Simulation summary

Task: estimate the r2SCAN+U result for YMg30CrO32 [P4/mmm, No. 123].
Answer: theoretical bandgap 0.00 eV

Q: What does DFT-r2SCAN give for YTiSi3 [P63/mmc, No. 194]?
A: The resistivity × MFP, worst axis is 28.6 ×10⁻¹⁶ Ω m².

Q: What does PBE0 give for K2Se5 [C2/m] (at 4 GPa)?
A: The theoretical Eg^dir is 2.317 eV.

Q: What does DFT-r2SCAN give for Mg6Cu2Zn [Immm, No. 71]?
A: The L* is 94, the CIELAB a* is 0.00, the CIELAB yellow-blue coordinate b* is 0.00 and the C* (CIELAB color) is 1.

Q: What does r2SCAN with HSE06 band edges give for Ga on Ge's site in AgAlGe2O6 [C2/c] (remark: further charges may be stable)?
A: The acceptor ionization energy (0/1−) is 1.42 eV and the (0/1−) charge transition level below the CBM is 1.82 eV.

Task: estimate the DFT-r2SCAN result for MgZr2In2 [P4/mbm, No. 127].
Answer: L* 74, CIELAB a* 3, CIELAB yellow-blue coordinate b* -1 and C* (CIELAB color) 3

Q: What does vdW-DF give for LiScHf2O6 [R3, No. 146] (remark: doubtful)?
A: The harmonic average of the effective mass of holes over crystal directions is 3.220 m₀.

Q: What does DFT-r2SCAN give for RaCo2N2 [I4/mcm, No. 140]?
A: The partial DOS of Ra 6d states at EF per eV and Ra atom is 0.17, the partial DOS of Co 3d states at EF per eV and Co atom is 0.32 and the partial DOS of N 2p states at EF per eV and N atom is 0.088.